r²SCAN with HSE06 band edges gives crystalline CrPd/hafnium oxide, interfacial oxygen 7 nm⁻² (remark: a learned potential made the glass; doubtful) a Schottky barrier Φp of 2.694 eV.